Simulation summary

With DFT-r2SCAN, we obtain for orthorhombic AgNb4O9(AsO4) (Cmcm, No. 63) a calculated bandgap energy of 2.8 eV.
Calculations on cubic Cs2MgGe4 (F-43m, No. 216) with DFT-HSE06 yield a calculated bandgap energy of 1.7 eV.
With SCAN, we obtain for HfAlC2 (P4/mmm) (+2.4% uniaxial strain along [001]) a calculated bandgap energy of 0.0 eV.
With r²SCAN+D3(BJ)-ATM, we obtain for C18H8N4O2 (C2/m) a calculated bandgap energy of 1.7 eV.
Calculations on monoclinic K2EuGeSe5 (P21/c, No. 14) (at the r2SCAN+rVV10 geometry) with PBEsol with Hubbard-I f levels yield a calculated bandgap energy of 1.7 eV. In the lab, it shows a band gap of 1.84 eV (monoclinic).
With DFT-r2SCAN, we obtain for tetragonal Nb3Be2 (P4/mbm, No. 127) a calculated bandgap energy of 0.0 eV. In the lab, it shows a band gap of 0 eV (tetragonal, a metal, no gap).
Calculations on w-AlN with DD-r²SCANH yield a calculated bandgap energy of 6.7 eV. As measured, it has a band gap of 6.2 eV (wurtzite, 298 K).
With DFT-HSE06, we obtain for SrZrTeO6 (P-31c) a calculated bandgap energy of 4.8 eV.
Calculations on NaHfTi2N4 (P3m1) with DFT-r2SCAN yield a calculated bandgap energy of 0.0 eV.
Calculations on trigonal InGa3Al2N6 (P3m1, No. 156) with M05-2X yield a calculated bandgap energy of 5.4 eV.
With DFT-HSE06, we obtain for rhombohedral Na3AuS2 (R-3c, No. 167) a calculated bandgap energy of 3.5 eV.
Calculations on β-PbO2 (P42/mnm, No. 136) with vdW-DF3-opt2 yield a calculated bandgap energy of 0.0 eV. As measured, it has an optical gap of 1.7 eV (β).
Calculations on orthorhombic Rb2S (Pnma, No. 62) with DFT-HSE06 yield a calculated bandgap energy of 3.1 eV.
With r²SCANh, we obtain for monoclinic Ga4GeTe4 (Cc, No. 9) a calculated bandgap energy of 1.6 eV.
With DFT-HSE06, we obtain for tetragonal LaIrPdSi2 (I-4m2, No. 119) a calculated bandgap energy of 0.0 eV.
With B3PW91, we obtain for tetragonal ordered In0.8Al0.2As (I-4m2, No. 119) a calculated bandgap energy of 1.0 eV.